Computed values

1. CrMnP2 (Pmc21): r²SCAN shear modulus 74 GPa, Young's modulus 167 GPa
2. Mn2ZnF6 (P42/mnm): r²SCAN+U and HSE06 static dielectric constant 7.5
3. stibivanite-2O (VSb2O5), temperature: 300 K: r²SCAN+U lattice thermal conductivity within one 100 nm grain (a) 4.0 W/(m K), lattice thermal conductivity within one 100 nm grain (b) 1.5 W/(m K), lattice thermal conductivity within one 100 nm grain (c) 0.82 W/(m K)
4. Zr3BN5 (P4/ncc): r²SCAN volume 10.1 Å³/atom
5. Zn9Pd4Sc11 (Cmmm): r²SCAN states at the Fermi level 0.64 per eV per atom
6. amorphous Al2O3, La_Al defect: HSE06 (remark: this method missed its lab check; a learned potential made the glass; only 3 of 6 sites gave a value) standard deviation over sites of the vertical level above valence band (charge +1 to 0) 0.34 eV, standard deviation over sites of the vertical level above valence band (charge -1 to 0) 0.70 eV
7. amorphous Al2HfO5, Ru_Al defect, site average: HSE06 (remark: this method missed its lab check; a learned potential made the glass) vertical level above valence band (charge -1 to 0) 2.27 eV, vertical level below conduction band (charge -1 to 0) 3.46 eV
8. Cu2Ni9Mn (P4/mmm): r²SCAN states at the Fermi level 0.68 per eV per atom
9. W3Mo3Al2 (R32): PBEsol phonon-limited resistivity at 300 K 24.3 μΩ cm
10. Ga4Rh2ScY (Amm2): r²SCAN absorption of a small sphere in water (400 to 700 nm) 19 μm²/μm³, absorption of a small sphere in water (700 to 1350 nm) 6.4 μm²/μm³
11. tetragonal CuBSe2 (101)/orthorhombic GeSe (100) junction: r²SCAN+rVV10 work of separation 0.54 J/m², shortest distance across 2.38 Å, interface dipole 0.38 eV
12. tetragonal CuAl2 (211)/monoclinic ScAl3N4 (010) [wurtzite (11-20)] junction: r²SCAN+rVV10 (remark: this method failed a lab check: work of separation) work of separation 2.03 J/m²
13. A15 V3Sb: r²SCAN plasma frequency 1.87 eV, rms Fermi velocity 2.11 ×10⁵ m/s, resistivity times mean free path 31.4 ×10⁻¹⁶ Ω m²
14. Zn7Mo (Fm-3m): r²SCAN resistivity at 300 K of a square wire 8 nm wide in r2SCAN 41.4 μΩ cm
15. HfRb2CsBr8 (P2/m): r²SCAN+rVV10 wavelength (dip in reflectance) 590 nm, reflectance (dip in reflectance) 7 %
16. CeCsSe2 (P63/mmc): r²SCAN+rVV10 formation energy -2.03 eV/atom
17. V2H (C222): SCAN formation energy -0.20 eV/atom
18. Al3CuP2Se2 (P-4m2), temperature: 600 K: r²SCAN lattice thermal conductivity (a) 5.0 W/(m K), lattice thermal conductivity (b) 5.0 W/(m K), lattice thermal conductivity (c) 2.1 W/(m K)
19. Rh2HfSc (Fm-3m): r²SCAN volume 16.9 Å³/atom
20. ScMg3Rb2F12 (R-3m): HSE06 calculated gap of one spin 9.00 eV
21. Al7Ga4Zn (P-3m1): r²SCAN resistivity times mean free path along worst axis 7.10 ×10⁻¹⁶ Ω m²
22. Ga2SbB2P5 (Cm): PBEsol lowest optical phonon at the zone centre (negative if imaginary) 57.25 cm⁻¹
23. GeNb2O6 (Cc), Ga_Ge defect: r²SCAN with HSE06 band edges unpaired electrons (charge +1) 0.00, unpaired electrons (charge 0) 1, unpaired electrons (charge -1) 0.00
24. Si2BP (I-42d): full matrix elements in PBEsol, on HSE06's bands electron mobility from full matrix elements 1000 cm²/(V s)
25. AlKTe2 (I4/mcm): LDA calculated band gap 1.55 eV
26. Zr4Li3F19 (P-1): r²SCAN elastic constant (C45) 0.4 GPa, elastic constant (C46) -8.9 GPa, elastic constant (C56) -8.9 GPa
27. Fe5Gd3O12 (Ia-3d), 57Fe Mössbauer resonance: r²SCAN mean isomer shift against α-iron 0.36 mm/s
28. FeSc6P2 (Pmc21): r²SCAN states at the Fermi level per eV per atom of its element (Sc 3d) 0.66, states at the Fermi level per eV per atom of its element (Fe 3d) 0.62, states at the Fermi level per eV per atom of its element (P 3p) 0.072
29. HfZr2IrAu2In3 (Amm2): r²SCAN wavelength (dip in reflectance) 410 nm, reflectance (dip in reflectance) 42 %
30. AlMn2B2 MAB phase, +2% (001) biaxial strain: MACE-MPA-0 (machine-learned potential) energy relative to the unstrained cell 9.211 meV/atom, mean in-plane stress, positive in tension 7.916 GPa
31. Pb2CuP3 (Imm2): HSE06 calculated band gap 0.00 eV
32. SnCrLaSrO6 (Pc): r²SCAN+U sizes of spin moments (with spin-orbit coupling, Cr) 2.43 μB, net spin moment (with spin-orbit coupling) 3.00 μB per formula unit